First-principles data

## BiGa3O6 in P6_3/mmc
r2SCAN+rVV10 results
unit cell volume (20 atoms): 207.2 Å³

## Cs4NaCl3 in Pm-3m
r2SCAN+rVV10 results
unit cell volume: 377.5 Å³
number of atoms in the cell: 8

## YCu5Te in P4/mmm
r2SCAN results
remark: doubtful: two programs disagree under PBEsol
unit cell volume (7 atoms): 122.3 Å³
volume per atom: 17.47 Å³

## ordered Al0.6In0.4P0.8Sb0.2 in P1
PET-MAD-S 1.6 (machine-learned potential) results
unit cell volume (10 atoms): 240.6 Å³
volume per atom: 24.06 Å³

## Rb3Sb2Br9 in P-3m1
revPBE results
unit cell volume (14 atoms): 609.8 Å³

## PtNi3Ge4 in P4/mmm
PET-OMat-S (machine-learned potential) results
unit cell volume (Z = 1): 111.6 Å³

## KRbSeBr6 in I-4m2
PBE results
unit cell volume (Z = 2): 625.4 Å³
volume per atom: 34.75 Å³

## YMg2 Laves phase
r2SCAN results
unit cell volume: 311.8 Å³
number of atoms in the cell: 12

## Zr36Ge17SbN18 in P-6m2
r2SCAN results
unit cell volume (72 atoms): 1148 Å³

## ordered Hg0.5Zn0.5Te in P3m1
vdW-DF2 results
unit cell volume (4 atoms): 146.3 Å³

## Li2CaSnGeTe3Se in R3m
HSEsol results
unit cell volume (hexagonal axes, Z = 3): 693.9 Å³
volume per atom: 25.70 Å³

## Ba4CaO5 in I4/m
r2SCAN results
unit cell volume: 395.3 Å³
number of formula units Z: 2
volume per atom: 19.76 Å³